zincblende zinc sulfide [F$\bar{4}$3m]; PW91; conventional cell volume (8 atoms): 161.4 Å³; volume per atom: 20.17 Å³
Cl$_{6}$Cs$_{2}$ErNa [Fm$\bar{3}$m]; r²SCAN+rVV10; conventional cell volume (40 atoms): 1188 Å³